Computed values

Crystal & Space group & Method & Result \\
\hline
tetragonal Tl2201 & - & r²SCAN+U & ⟨q_Bader⟩(Tl) 1.40 e; ⟨q_Bader⟩(Ba) 1.56 e; ⟨q_Bader⟩(Cu) 1.10 e; ⟨q_Bader⟩(O) -1.17 e \\
Ba6Sr3Pd & R-3m & r2SCAN meta-GGA & Sr-site V_zz 0.56 ×10²¹ V/m²; asymmetry parameter η of the Sr EFG tensor 0.40; Sr quadrupolar coupling constant C_Q (absolute value) 4.11 MHz; highest NQR transition frequency for Sr 0.676 MHz \\
Zn6VO4(PO4)3 & P1 & HSE06 hybrid DFT & calculated direct band gap 4.88 eV \\
Sr3SnSe4 & P4/mmm & HSE06 hybrid DFT & calculated direct band gap 1.02 eV; calculated energy gap including spin-orbit interaction 0.94 eV; calculated lowest direct energy gap with spin–orbit effects 0.96 eV \\